DFT results

| compound | symmetry | case | method | remark | result |
|---|---|---|---|---|---|
| YNbO4 | Cmc21 | on the lattice of LaNbO4 | DFT (r2SCAN) | - | average nearest-neighbor distance 2.008 Å; ⟨d_NN⟩ (Y site, 9-fold coordination) 2.594 Å |
| Mg4 Ru1 Y9 | P6_3/mmc | - | DFT (r2SCAN) | - | average Bader volume of Y 25.6 Å³; average Bader volume of Mg 30.2 Å³; average Bader volume of Ru 39.1 Å³ |
| Ba1 Nb1 O6 Ti1 Tl1 | R3m | - | DFT (r2SCAN) | without LO-TO splitting | highest optical phonon frequency at Γ 820 cm-1 |
| BiInSe3 | R3m | - | r2SCAN+rVV10 and r2SCAN | - | maximum thickness-shear electromechanical coupling coefficient k² 33.3 %; maximum e_31,f 3.09 C/m2; max. energy harvesting FoM 17.3 GPa |
| Au1 Br3 | P-1 | - | rVV10 | without LO-TO splitting | highest optical phonon frequency at Γ 225 cm-1 |
| MgIn2O4 | P4122 | electrons | HSE06+SOC | - | Seebeck coefficient at 600 K and a carrier concentration of 1e+18 cm⁻³ -413 μV/K; Seebeck coefficient at 600 K and a carrier concentration of 1e+19 cm⁻³ -222 μV/K; Seebeck coefficient at 600 K and a carrier concentration of 1e+20 cm⁻³ -75 μV/K |
| Bi1 Cr1 F5 | C2/c | - | r2SCAN+U | - | formation energy per atom -2.6 eV per atom |
| a-B37H32N31 (2.618 g/cc) | - | - | r2SCAN+rVV10 | a learned potential made the glass; the glass is under strong stress | clamped-ion relative permittivity 4.79; static dielectric constant 7.86 |
| polar orthorhombic ZrO2 | - | F_O center, position 4a, x/a = 0.13, y/b = 0.43, z/c = 0.36 | r2SCAN with HSE06 band edges | further charges may be stable | emission FWHM at 300 K for hole capture in charge state 0 0.58 eV |
| Cr2 Na2 S6 U1 | C2/m | - | DFT (r2SCAN) | - | saturation magnetization 0.40 T |
| Cu3 Si2 Sr1 | C2/m | - | DFT (r2SCAN) | - | V/N 17 A^3/atom |
| Nb5 Ru1 | Cmmm | - | DFT (r2SCAN) | - | single-crystal elastic constant C11 290 GPa; single-crystal elastic constant C12 132 GPa; single-crystal elastic constant C13 189 GPa; single-crystal elastic constant C22 328 GPa; single-crystal elastic constant C23 133 GPa; single-crystal elastic constant C33 299 GPa |
| hcp Al | P6_3/mmc | - | DFT-PBEsol | - | lowest optical-branch frequency at the BZ center (negative for an imaginary mode) 146.9 cm-1 |
| Pa-3 SrN2O6(110) on Fd-3m MgAl2O4(110), fit 2 | - | - | r2SCAN+rVV10 with HSE06 band edges | - | VBO (SrN2O6 relative to MgAl2O4) -0.885 eV; CBO (SrN2O6 relative to MgAl2O4) -2.37 eV |
| H6 K1 Na5 | C2/m | - | DFT (r2SCAN) | - | E_above_hull 24 meV/atom; atomization energy per atom 1.95 eV per atom; mass density 1.45 g cm⁻³ |
| Ga4 In1 Sb5 | I-4m2 | - | DFT-PBEsol | - | formation energy per atom -0.1 eV per atom |
| As2 Co2 Cu1 O8 | P-1 | 300 K | r2SCAN+U | - | intragrain lattice thermal conductivity along a for a grain size of 100 nm 5.8 W/(m·K); intragrain lattice thermal conductivity along b for a grain size of 100 nm 5.1 W/(m·K); κ_L along c in a single 100 nm grain 4.4 W/(m·K) |
| O4 Si1 V2 | Fd-3m | - | r2SCAN+U | - | K/μ 1.87; longitudinal sound velocity 8.71 km s⁻¹; S-wave velocity V_S 4.87 km s⁻¹; mean sound velocity v_m 5.42 km s⁻¹; Debye temperature 749 K; minimal lattice thermal conductivity (k_min) 2.2 W/(m·K) |
| Zn2PN3 | Cmc21 | - | r2SCAN+SOC | - | VB spin splitting 6 meV; magnitude of the conduction-band spin splitting 0.00 meV |
| Li1 Nb10 O18 | P2_1/c | - | r2SCAN, for the best-conducting or the mean polarisation | above a zero of ε1 at 0.61 eV that is too damped to count | lowest plasmon excitation energy (polarization-averaged or polarized along the best-conducting direction) 13.87 eV |
| Ba1 Ge2 La1 Ru2 | P4mm | - | DFT (r2SCAN) | - | imaginary part of the interband dielectric function at 0.5 eV 21; imaginary part of the interband dielectric function at 0.75 eV 14; imaginary part of the interband dielectric function at 1 eV 21; imaginary part of the interband dielectric function at 1.25 eV 24; imaginary part of the interband dielectric function at 1.5 eV 20; imaginary part of the interband dielectric function at 2 eV 15 |
| C4 Fe1 Tm2 | Ibam | - | DFT (r2SCAN) | metallic, and in good metals electrons carry most of the heat | K/μ 2.18; longitudinal sound velocity 5.55 km s⁻¹; S-wave velocity V_S 2.96 km s⁻¹; mean sound velocity v_m 3.31 km s⁻¹; Debye temperature 427 K; minimal lattice thermal conductivity (k_min) 1.2 W/(m·K) |
| Ru2SeS3 | P21 | electrons | r2SCAN+SOC | The undoped crystal's own electrons and holes change the coefficient by 10 μV/K or more up to 10¹⁹ per cm³ at 900 K, and the second set's often at heavier doping and lower temperature too. Those values hang on the gap, and on giving electrons and holes the same relaxation time. r2SCAN usually makes a gap too narrow. HSE06 gives these bands a gap of 1.45 eV | Seebeck coefficient at 600 K and a carrier concentration of 1e+18 cm⁻³ -446 μV/K; Seebeck coefficient at 600 K and a carrier concentration of 1e+19 cm⁻³ -261 μV/K; Seebeck coefficient at 600 K and a carrier concentration of 1e+20 cm⁻³ -99 μV/K |
| Ni4 Sb1 Sn3 | Pmm2 | - | DFT (r2SCAN) | - | single-crystal elastic constant C11 189 GPa; single-crystal elastic constant C12 86.8 GPa; single-crystal elastic constant C13 106 GPa; single-crystal elastic constant C22 208 GPa; single-crystal elastic constant C23 89.2 GPa; single-crystal elastic constant C33 186 GPa |